Calculations on GeSb2Te4 [I-4m2] with PBE yield a unit-cell volume of 451.1 Å³, a number of formula units Z of 2 and a volume per atom of 32.22 Å³.
With r²SCAN, we obtain for Sn₂V₆C [P6̄2m] a unit-cell volume (9 atoms) of 130.2 Å³.
With MACE-MPA-0 (machine-learned potential), we obtain for ZnCd₃STe₃ [R3m] a unit-cell volume (hexagonal axes, 24 atoms) of 774.7 Å³.
Calculations on TiZrSrBaO₆ [Pmm2] with PBE yield a unit-cell volume of 139.6 Å³, a number of atoms in the cell of 10 and a volume per atom of 13.96 Å³.
Calculations on MgNa₂Se₂ [Ibam] with PET-OMat-S+D3(BJ) (machine-learned potential) yield a unit-cell volume of 488.2 Å³, a number of atoms in the cell of 20 and a volume per atom of 24.41 Å³.
With SevenNet-l3i5 (machine-learned potential), we obtain for Ga₃In₂As₅ [C2] a unit-cell volume (20 atoms) of 520.9 Å³.
With rev-vdW-DF2, we obtain for ZrLaAs₂ [R3̄m] a unit-cell volume (hexagonal axes) of 292.6 Å³ and a number of formula units Z of 3.
With PBE, we obtain for Rh₂LaGe₂ [I4/mmm] a unit-cell volume of 190.4 Å³ and a number of formula units Z of 2.
With SevenNet-l3i5 (machine-learned potential), we obtain for SnCoTe [P2₁/c] a unit-cell volume (12 atoms) of 249.5 Å³.
Calculations on PbO₂ [Pnma] with r²SCAN yield a unit-cell volume of 160.0 Å³, a number of atoms in the cell of 12 and a volume per atom of 13.33 Å³.
With r²SCAN, we obtain for BiAg₅S₅ [C2/m] a unit-cell volume (Z = 2) of 457.8 Å³.
Calculations on AlIn₄N₅ [I4̄m2] with r²SCAN yield a unit-cell volume (20 atoms) of 288.4 Å³.
Calculations on Mg4NbRh4Ga [Amm2] with r²SCAN yield a unit-cell volume (Z = 2) of 312.2 Å³.
With PBE, we obtain for TiSiO₄ [F4̄3m] a unit-cell volume (24 atoms) of 500.8 Å³.
With r²SCAN, we obtain for Sr₃SiO₅ [P6₃mc] a unit-cell volume (18 atoms) of 285.8 Å³ and a volume per atom of 15.88 Å³.
Calculations on MoLaO₅ [P1̄] with r²SCAN yield a unit-cell volume (28 atoms) of 369.6 Å³.
With r²SCAN, we obtain for Nb5N4 [Cm] a unit-cell volume (Z = 12) of 1267 Å³ and a volume per atom of 11.73 Å³.
Calculations on MnNa₂F₈ [Pnma] with r2SCAN+rVV10 yield a unit-cell volume (Z = 4) of 466.0 Å³.
With PBEsol, we obtain for AgTa₃ [Pm3̄n] a unit-cell volume (Z = 2) of 138.9 Å³.
With r2SCAN+rVV10, we obtain for LiLu2CuSe4 [P2/m] a unit-cell volume of 351.7 Å³, a number of formula units Z of 2 and a volume per atom of 21.98 Å³.
With r²SCAN, we obtain for NbW2MoB4 [Amm2] a unit-cell volume of 169.0 Å³ and a number of atoms in the cell of 16.
Calculations on Zn2CoF6 [Pbcn] with r2SCAN+U yield a unit-cell volume (36 atoms) of 411.1 Å³.
Calculations on NbLu₂KO₆ [R3] with MACE-MPA-0 (machine-learned potential) yield a unit-cell volume (hexagonal axes, 30 atoms) of 430.8 Å³ and a volume per atom of 14.36 Å³.
With rVV10, we obtain for GeY₃SbS₇ [P3m1] a unit-cell volume (12 atoms) of 298.5 Å³.
Calculations on SiBPN₄ [R3] with r²SCAN yield a unit-cell volume (hexagonal axes, 21 atoms) of 246.1 Å³ and a volume per atom of 11.72 Å³.
With r²SCAN, we obtain for SnIn₂Rh₂ [P3̄m1] a unit-cell volume of 95.60 Å³ and a number of atoms in the cell of 5.
With PBEsol, we obtain for ZnAg₂SiS₂Te₂ [C2] a unit-cell volume (Z = 2) of 384.5 Å³ and a volume per atom of 24.03 Å³.
Calculations on Pd₈B₃C [P422] with HSE06 yield a unit-cell volume (Z = 1) of 140.0 Å³.
Calculations on SnZnLi₂S₂Se₂ [C2] with MACE-MPA-0 (machine-learned potential) yield a unit-cell volume (16 atoms) of 373.1 Å³.
With SevenNet-l3i5 (machine-learned potential), we obtain for Hf₆NO [R3̄] a unit-cell volume (hexagonal axes, 24 atoms) of 417.3 Å³.
Calculations on Co₂Fe₇ [P3̄m1] with PBEsol yield a unit-cell volume of 98.96 Å³ and a number of atoms in the cell of 9.
Calculations on Sn₃SrF₈ [P4mm] with r2SCAN+rVV10 yield a unit-cell volume of 182.3 Å³ and a number of atoms in the cell of 12.